Formula, Symmetry, Theory, Result
Ti₆Ga₂C, Fm3̄m, PBEsol, cell volume (Z = 4) 531.6 Å³
Cu₂InGaO₄, P2/m, MS0, unit cell volume 99.20 Å³; number of formula units Z 1
TaRuCu₄, F4̄3m, SevenNet-l3i5 (machine-learned potential), conventional cell volume 304.4 Å³; number of formula units Z 4; volume per atom 12.68 Å³
Sn₂Nb₂O₇, C2/m, r²SCAN, cell volume V (22 atoms) 314.3 Å³
Mo₂CoRu, I4/mmm, r²SCAN, conventional cell volume (8 atoms) 110.1 Å³
antimony sulfoiodide, P2₁/m, r2SCAN+D4, cell volume 190.9 Å³; number of formula units Z 2
AcFeN₂, P4/nmm, r2SCAN+rVV10, unit cell volume (Z = 2) 115.4 Å³
Sr₃Mn₂RhO₉, P3̄m1, r2SCAN+U, unit cell volume (Z = 1) 172.1 Å³
SrAu₅, P6/mmm, MACE-MPA-0 (machine-learned potential), volume of the unit cell 132.5 Å³; number of formula units Z 1
Ru₂Ag, R32, r2SCAN+D3(BJ)+SOC, unit-cell volume (hexagonal axes) 258.9 Å³; number of atoms in the cell 18
o-MoRuP, -, r²SCAN, unit-cell volume (Z = 4) 161.9 Å³
La3BiN, P63/mmc, r2SCAN+rVV10, cell volume V (10 atoms) 264.9 Å³
W7Re, P-4m2, PBEsol, conventional cell volume 126.2 Å³; number of formula units Z 1
La₃Tl₂Ga, P3̄m1, LDA, cell volume V 169.7 Å³; number of atoms in the cell 6
InGaSeS, P3̄m1, r2SCAN+rVV10, unit cell volume (8 atoms) 204.1 Å³; volume per atom 25.51 Å³
magnesium orthogermanate, Imma, r²SCAN, unit cell volume 289.0 Å³; number of formula units Z 4; volume per atom 10.32 Å³